{"formula": "LaCuS₂", "sg": "P2₁/c", "case": "S vacancy (V(S)), 4e site at (0.42, 0.12, 0.72), most favorable growth conditions for the defect", "xc": "r2SCAN with HSE06 band edges", "remark": "further charges may be stable", "formation energy with the Fermi level at midgap [eV]": 2.67}